First-principles data

With r2SCAN, we obtain for GaAsS4 (I-4) a conventional cell volume of 289.6 Å³, a number of atoms in the cell of 12 and a volume per atom of 24.14 Å³.